DFT results

[r2SCAN meta-GGA] Ca2MgAu3Ga4 (P-4m2, no. 115): second-order elastic constant C11 = 83.0 GPa, second-order elastic constant C12 = 64.8 GPa, second-order elastic constant C13 = 69.2 GPa, second-order elastic constant C33 = 113 GPa, second-order elastic constant C44 = 31.2 GPa, second-order elastic constant C66 = 31.8 GPa
[r2SCAN meta-GGA] Ti3VS4 (P2/m): partial DOS of Ti 3d states at E_F per eV and Ti atom = 1.15, partial DOS of V 3d states at E_F per eV and V atom = 0.62, partial DOS of S 3p states at E_F per eV and S atom = 0.065